Computed values

Nb₃MoCo₈ (P4̄m2, no. 115) | r²SCAN (remark: doubtful) | unit-cell volume (12 atoms): 154.0 Å³
Zn2Mo3O8 (P63mc) | r²SCAN | unit-cell volume (Z = 2): 285.5 Å³
TiNb₂TaC₄ (P2/m, no. 10) | r²SCAN | unit-cell volume: 87.76 Å³ | number of atoms in the cell: 8
Rb2NaGdF6 (I4/m) | r2SCAN+rVV10 | unit-cell volume: 343.8 Å³ | number of atoms in the cell: 20
Ti₃HgN (Cmcm, no. 63) | r²SCAN | unit-cell volume (Z = 4): 294.0 Å³
Ac₂O₂Se (Pnma, no. 62) | r2SCAN+rVV10 | unit-cell volume (20 atoms): 445.4 Å³ | volume per atom: 22.27 Å³
NbWSe₄ (P6̄m2, no. 187) | PBE+D3(BJ) | unit-cell volume (Z = 1): 122.5 Å³
MgYGaO₄ (I4mm, no. 107) | MACE-MPA-0+D3(BJ) (machine-learned potential) | unit-cell volume (Z = 2): 161.2 Å³ | volume per atom: 11.51 Å³
Sn3Si3P8 (Pm) | r²SCAN | unit-cell volume: 330.2 Å³ | number of formula units Z: 1
Ga₃AlO₆ (Cm, no. 8) | GGA-PBEsol | unit-cell volume: 204.5 Å³ | number of formula units Z: 2
NH4Cl (R3m) | GGA-PBE | unit-cell volume (hexagonal axes): 230.9 Å³ | number of atoms in the cell: 18
TbNiGe₃ (Cmmm, no. 65) | r²SCAN | unit-cell volume: 357.2 Å³ | number of formula units Z: 4
Sc₂Au₂ZnCu (I4/mmm, no. 139) | HISS | unit-cell volume: 412.3 Å³ | number of formula units Z: 4 | volume per atom: 17.18 Å³
Ba₄O₃ (R3̄m, no. 166) | r2SCAN+rVV10 | unit-cell volume (hexagonal axes, 21 atoms): 541.0 Å³
hexagonal lanthanum(III) bromide | MACE-MPA-0 (a learned potential that was trained on PBE), at its own relaxed structure and not DFT's | unit-cell volume (8 atoms): 259.0 Å³
BiGeTe3 (P-31m) | r2SCAN+rVV10 | unit-cell volume: 340.4 Å³ | number of atoms in the cell: 10
Na₂AuCuSe₂ (C2/m, no. 12) | GGA-PBEsol | unit-cell volume (Z = 2): 301.0 Å³ | volume per atom: 25.08 Å³
Ca₄HfTiO₈ (Pnnm, no. 58) | HSE06 | unit-cell volume: 353.1 Å³ | number of atoms in the cell: 28
FeSi-type PtAl | LDA | unit-cell volume: 113.1 Å³ | number of atoms in the cell: 8
monoclinic AlNbO4 (C2/m) | GGA-PBEsol | unit-cell volume (24 atoms): 281.9 Å³
HfTiSi (P4/nmm, no. 129) | PET-OMat-S (machine-learned potential) | unit-cell volume: 103.6 Å³ | number of formula units Z: 2 | volume per atom: 17.27 Å³
ZrScRu (Pmmm, no. 47) | GGA-PBEsol | unit-cell volume: 221.3 Å³ | number of formula units Z: 4
Cd₂AsBr (P6̄m2, no. 187) | PET-OMat-S (machine-learned potential) | unit-cell volume (4 atoms): 105.2 Å³ | volume per atom: 26.29 Å³
Mg₃Cd₃Mn₂Te₈ (P2₁/m, no. 11) | r2SCAN+rVV10 | unit-cell volume: 1074 Å³ | number of formula units Z: 2 | volume per atom: 33.57 Å³
TiWCN (I4₁md, no. 109) | HSE06 | unit-cell volume: 158.0 Å³ | number of formula units Z: 4
Al₅Sb₃As₂ (Cm, no. 8) | GGA-PBEsol | unit-cell volume: 529.6 Å³ | number of formula units Z: 2 | volume per atom: 26.48 Å³
RbCoSn3 (P63/mmc) | r2SCAN+rVV10 | unit-cell volume: 331.7 Å³ | number of atoms in the cell: 10
Cd3HgMg2O6 (P1) | GGA-PBEsol | unit-cell volume (Z = 1): 177.8 Å³
Ti₄Ir₂Co (R3̄m, no. 166) | MACE-MPA-0 (machine-learned potential) | unit-cell volume (hexagonal axes, 21 atoms): 336.1 Å³
RbLiPtF₆ (P3̄1c, no. 163) | AM05 | unit-cell volume (Z = 2): 305.9 Å³
Hg2Zn3Se3Te2 (Cm) | GGA-PBEsol | unit-cell volume (20 atoms): 537.8 Å³
La₂S₂Te (Immm, no. 71) | optB88-vdW | unit-cell volume: 362.3 Å³ | number of atoms in the cell: 10 | volume per atom: 36.23 Å³